r2SCAN meta-GGA gives Sr2InGe [P21/m] an orbital-resolved DOS at E_F for Sr 4d (eV⁻¹ per Sr atom) of 0.43, an orbital-resolved DOS at E_F for In 5s (eV⁻¹ per In atom) of 0.011, an orbital-resolved DOS at E_F for In 5p (eV⁻¹ per In atom) of 0.77, an orbital-resolved DOS at E_F for Ge 4s (eV⁻¹ per Ge atom) of 0.007 and an orbital-resolved DOS at E_F for Ge 4p (eV⁻¹ per Ge atom) of 0.26.